Task: estimate the DFT (r2SCAN) result for MnNi6CuH (space group F-43m).
Answer: total magnetic moment per formula unit 6.80 μB

Task: estimate the DFT (r2SCAN) result for hexagonal CoAuO2 (space group P6_3/mmc, #194).
Answer: total magnetic moment per formula unit 0.00 μB

Task: estimate the r2SCAN+rVV10 result for tetragonal TaW8 (space group I4/mmm, #139).
Answer: total magnetic moment per formula unit 0.00 μB

Q: What does DFT (r2SCAN) give for trigonal TiPbCSn (space group P3m1, #156) (remark: another spin order may be lower)?
A: The total magnetic moment per formula unit is 1.23 μB.

Q: What does r2SCAN+rVV10 give for tetragonal Ba2RuO3I (space group P4/nmm, #129) (remark: the magnetic order is undecided)?
A: The total magnetic moment per formula unit is 1.00 μB.

Q: What does DFT (r2SCAN) give for hexagonal NaMgP (space group P6_3mc, #186)?
A: The total magnetic moment per formula unit is 0.00 μB.

Q: What does DFT (r2SCAN) give for hexagonal MoSi2?
A: The total magnetic moment per formula unit is 0.00 μB.

Q: What does DFT (r2SCAN) give for orthorhombic Ta2VCoB4 (space group Amm2, #38)?
A: The total magnetic moment per formula unit is 0.00 μB.

Task: estimate the DFT (r2SCAN) result for tetragonal U5N6S4 (space group I4/mmm, #139).
Answer: total magnetic moment per formula unit 4.00 μB

Q: What does r2SCAN+rVV10 give for tetragonal Nb4MoGaSn2 (space group I4/mcm, #140)?
A: The total magnetic moment per formula unit is 0.00 μB.

Task: estimate the DFT (r2SCAN) result for HfNi15Cu14H16 (space group P4).
Answer: total magnetic moment per formula unit 0.00 μB

Q: What does r2SCAN+rVV10 give for antiperovskite Ca3PN (space group Pnma, #62)?
A: The total magnetic moment per formula unit is 0.00 μB.

Q: What does hybrid DFT (HSE06) give for CuGa5Te8 (space group P-42m)?
A: The total magnetic moment per formula unit is 0.00 μB.

Q: What does DFT (r2SCAN) give for lammerite (Cu3(AsO4)2) (space group P21/c)?
A: The total magnetic moment per formula unit is 0.00 μB.

Task: estimate the rVV10 result for monoclinic ZrTiVS6 (space group Cm, #8) (remark: another spin order may be lower).
Answer: total magnetic moment per formula unit 1.00 μB

Q: What does DFT (r2SCAN) give for Ca3Ag4Si3 (space group Pmc21)?
A: The total magnetic moment per formula unit is 0.00 μB.